Computed values

Calculations on NH4InCl3 [P1] with r²SCAN+rVV10 yield an average N Bader charge of -1.15 e, an average H Bader charge of 0.49 e, an average In Bader charge of 1.26 e and an average Cl Bader charge of -0.69 e.
Calculations on Sr6Ge2NS [P21/c] with r²SCAN+rVV10 yield an average Sr Bader charge of 1.34 e, an average Ge Bader charge of -2.21 e, an average N Bader charge of -2.05 e and an average S Bader charge of -1.59 e.
Calculations on ScCoNiSi2 [I-4m2] with r²SCAN yield an average Sc Bader charge of 1.63 e, an average Co Bader charge of -0.60 e, an average Ni Bader charge of -0.68 e and an average Si Bader charge of -0.17 e.
Calculations on PdCaSi3 [I4mm] with r²SCAN yield an average Ca Bader charge of 1.41 e, an average Pd Bader charge of -1.26 e and an average Si Bader charge of -0.05 e.
Calculations on NiYGe3 [Cmmm] with r²SCAN yield an average Y Bader charge of 1.68 e, an average Ni Bader charge of -0.55 e and an average Ge Bader charge of -0.38 e.
Calculations on Au6Pd2Y [C2/m] with r²SCAN yield an average Y Bader charge of 1.82 e, an average Pd Bader charge of -0.17 e and an average Au Bader charge of -0.25 e.
Calculations on La6Si2PBr3 [C2/m] with r²SCAN+rVV10 yield an average La Bader charge of 1.44 e, an average Si Bader charge of -2.01 e, an average P Bader charge of -1.91 e and an average Br Bader charge of -0.91 e.
With r²SCAN+U, we obtain for Co2CuRb4O7 [P-1] an average Rb Bader charge of 0.86 e, an average Cu Bader charge of 1.04 e, an average Co Bader charge of 1.67 e and an average O Bader charge of -1.12 e.
With r²SCAN+rVV10, we obtain for Ca5P3 [Pnma] an average Ca Bader charge of 1.34 e and an average P Bader charge of -2.13 e.
With r²SCAN, we obtain for Au2PdMg8 [C2/m] an average Mg Bader charge of 1.45 e, an average Pd Bader charge of -4.13 e and an average Au Bader charge of -3.73 e.
With r²SCAN, we obtain for Pd4MgSr2Si3 [P-4m2] an average Sr Bader charge of 1.39 e, an average Mg Bader charge of 1.51 e, an average Pd Bader charge of -1.10 e and an average Si Bader charge of 0.04 e.
With r²SCAN+rVV10, we obtain for C4H6ClNO6S2 [P212121] an average C Bader charge of 0.61 e, an average H Bader charge of 0.14 e, an average O Bader charge of -1.29 e, an average N Bader charge of -1.35 e, an average S Bader charge of 3.00 e and an average Cl Bader charge of -0.16 e.
With r²SCAN, we obtain for Al2ZnPd5 [I4/mmm] an average Pd Bader charge of -0.90 e, an average Zn Bader charge of 0.52 e and an average Al Bader charge of 2.00 e.
With r²SCAN, we obtain for ZnMg2Sc2 [I4/mmm] an average Sc Bader charge of 1.18 e, an average Mg Bader charge of -0.30 e and an average Zn Bader charge of -1.76 e.
With r²SCAN+U, we obtain for CoRa3O5 [I4/mcm] an average Ra Bader charge of 1.60 e, an average Co Bader charge of 1.65 e and an average O Bader charge of -1.29 e.
With r²SCAN, we obtain for CsCl-type RhYb an average Yb Bader charge of 1.36 e and an average Rh Bader charge of -1.36 e.
Calculations on MoLiFrO4 [F-43m] with r²SCAN+U yield an average Fr Bader charge of 0.92 e, an average Li Bader charge of 0.90 e, an average Mo Bader charge of 2.74 e and an average O Bader charge of -1.14 e.
Calculations on ZrCoB4 [Pbam] with r²SCAN yield an average Zr Bader charge of 1.87 e, an average Co Bader charge of 0.26 e and an average B Bader charge of -0.53 e.
With r²SCAN, we obtain for Ag2RhY3 [Cmmm] an average Y Bader charge of 1.60 e, an average Rh Bader charge of -2.00 e and an average Ag Bader charge of -1.40 e.
Calculations on Tl2Hg2ZrI6 [C2/m] with r²SCAN+rVV10 yield an average Tl Bader charge of 0.61 e, an average Hg Bader charge of -0.01 e, an average Zr Bader charge of 2.00 e and an average I Bader charge of -0.53 e.
Calculations on N2H3I3 [P21/m] with r²SCAN+rVV10 yield an average N Bader charge of -1.07 e, an average H Bader charge of 0.42 e and an average I Bader charge of 0.29 e.
With r²SCAN+rVV10, we obtain for Pd2Sr3Sb3 [Cmcm] an average Sr Bader charge of 1.36 e, an average Pd Bader charge of -0.80 e and an average Sb Bader charge of -0.83 e.
Calculations on In8RhU2 [P4/mmm] with r²SCAN yield an average U Bader charge of 1.16 e, an average Rh Bader charge of -0.98 e and an average In Bader charge of -0.17 e.
With r²SCAN, we obtain for ordered Cs0.75Na0.25Ge [Cmcm] an average Cs Bader charge of 0.71 e, an average Na Bader charge of 0.79 e and an average Ge Bader charge of -0.73 e.
Calculations on NiCd2TeO6 [P21/c] with r²SCAN+U yield an average Cd Bader charge of 1.37 e, an average Ni Bader charge of 1.40 e, an average Te Bader charge of 3.39 e and an average O Bader charge of -1.25 e.
With r²SCAN+U+rVV10, we obtain for Cd2CuRb3Cl9 [C2/m] an average Rb Bader charge of 0.88 e, an average Cu Bader charge of 1.05 e, an average Cd Bader charge of 1.23 e and an average Cl Bader charge of -0.68 e.
With r²SCAN, we obtain for Cu5Pd [Amm2] an average Pd Bader charge of -0.35 e and an average Cu Bader charge of 0.07 e.
With r²SCAN, we obtain for Rh3HfMg2 [P4/mmm] an average Mg Bader charge of 1.58 e, an average Hf Bader charge of 1.66 e and an average Rh Bader charge of -1.61 e.
With r²SCAN, we obtain for Al8Zn2Cu3 [Cmmm] an average Cu Bader charge of -2.00 e, an average Zn Bader charge of -2.32 e and an average Al Bader charge of 1.33 e.
Calculations on CuZr2B2 [Cmmm] with r²SCAN yield an average Zr Bader charge of 1.57 e, an average Cu Bader charge of -0.98 e and an average B Bader charge of -1.08 e.
With r²SCAN+rVV10, we obtain for Sn2AgNaCl6 [R3] an average Na Bader charge of 0.88 e, an average Ag Bader charge of 0.63 e, an average Sn Bader charge of 1.33 e and an average Cl Bader charge of -0.69 e.
With r²SCAN, we obtain for Zr3Tl3LiS8 [R-3m] an average Li Bader charge of 0.90 e, an average Tl Bader charge of 0.66 e, an average Zr Bader charge of 2.19 e and an average S Bader charge of -1.18 e.